Computed values

Au1 Ca4 In1 Pb2 (R-3m, No. 166)
functional: DFT (r2SCAN)
colour CIELAB (L*): 85
colour CIELAB (a*): 3
colour CIELAB (b*): 11
colour CIELAB (C*): 12

Ca2 Ge1 Ni1 (R3m, No. 160)
functional: r2SCAN+rVV10
colour CIELAB (L*): 74
colour CIELAB (a*): 10
colour CIELAB (b*): 3
colour CIELAB (C*): 10

Ag2 La2 Pd1 (Amm2, No. 38)
functional: DFT (r2SCAN)
colour CIELAB (L*): 74
colour CIELAB (a*): 5
colour CIELAB (b*): 7
colour CIELAB (C*): 9

Mg2 Ru1 Sc3 (Cmmm, No. 65)
functional: DFT (r2SCAN)
colour CIELAB (L*): 79
colour CIELAB (a*): -2
colour CIELAB (b*): 6
colour CIELAB (C*): 6

NiRuZnGa (Pmmm)
functional: DFT (r2SCAN)
colour CIELAB (L*): 78
colour CIELAB (a*): -1
colour CIELAB (b*): 0.00
colour CIELAB (C*): 1

Hg3 La1 (P6_3/mmc, No. 194)
functional: DFT (r2SCAN)
colour CIELAB (L*): 77
colour CIELAB (a*): 10
colour CIELAB (b*): 9
colour CIELAB (C*): 13

Co1 Pt3 (Pm-3m, No. 221)
functional: DFT (r2SCAN)
colour CIELAB (L*): 86
colour CIELAB (a*): -1
colour CIELAB (b*): 0.00
colour CIELAB (C*): 1

Ag1 Al12 Ga6 (R-3, No. 148)
functional: DFT (r2SCAN)
colour CIELAB (L*): 95
colour CIELAB (a*): 0.00
colour CIELAB (b*): 0.00
colour CIELAB (C*): 0.00